Sr2CrIrO6 (I4/m) / r2SCAN meta-GGA / ΔH_f -2.27 eV/atom